DFT results

When an InSe/PtSSe heterobilayer is calculated with r2SCAN+rVV10, the interlayer binding energy per unit area is 12.82 meV/Å², the interlayer spacing is 3.57 Å and the interface dipole is -0.008 eV.
When a PtTeS/MoₓW₁₋ₓSe₂ (x = 0.5) heterobilayer is calculated with r2SCAN+rVV10 (remark: unreliable, as it has next to no gap), the interlayer binding energy per unit area is 16.5 meV/Å², the interlayer spacing is 3.34 Å and the interface dipole is 0.239 eV.
We ran r2SCAN+rVV10 on a PbI₂/SnS₂ heterobilayer and found that its interlayer binding energy per unit area is 9.93 meV/Å², its interlayer spacing is 3.57 Å and its interface dipole is -0.0451 eV.
We ran r2SCAN+rVV10 on a MoSeTe/HfSSe heterobilayer (remark: unreliable, as it has next to no gap) and found that its interlayer binding energy per unit area is 15.8 meV/Å², its interlayer spacing is 3.69 Å and its interface dipole is -0.153 eV.
We ran r2SCAN+rVV10 on a Bi₂Se₃/SnS heterobilayer (remark: unreliable, as it has next to no gap) and found that its interlayer binding energy per unit area is 17.72 meV/Å², its interlayer spacing is 3.231 Å and its interface dipole is 0.24 eV.
We ran r2SCAN+rVV10 on a SnSe₂/In2Se3-tet heterobilayer (remark: unreliable, as it has next to no gap) and found that its interlayer binding energy per unit area is 12.0 meV/Å², its interlayer spacing is 3.51 Å and its interface dipole is 0.0628 eV.
We ran r2SCAN+rVV10 on ZrNI on BiTeI (remark: unreliable, as it has next to no gap) and found that its interlayer binding energy per unit area is 12.22 meV/Å² and its interlayer spacing is 3.778 Å.